Computed values

Q: What does optB86b-vdW give for trigonal Nb2InCS2 (P-3m1)?
A: The unit-cell volume (Z = 2) is 212.2 Å³ and the volume per atom is 17.68 Å³.